Simulation summary

With DFT-r2SCAN, we obtain for Ti3VZn4 [Pmmm, No. 47] a (ρλ)_max (worst transport axis) of 32.8 ×10⁻¹⁶ Ω m². Calculations on Y6GeP2Se3 [C2/m, No. 12] with DFT-r2SCAN yield a (ρλ)_max (worst transport axis) of 27.0 ×10⁻¹⁶ Ω m². Calculations on BaPd6In6 [Immm, No. 71] with DFT-r2SCAN yield a (ρλ)_max (worst transport axis) of 32.4 ×10⁻¹⁶ Ω m². Calculations on GeAs [R3m] with r²SCAN+rVV10 yield a (ρλ)_max (worst transport axis) of 932 ×10⁻¹⁶ Ω m².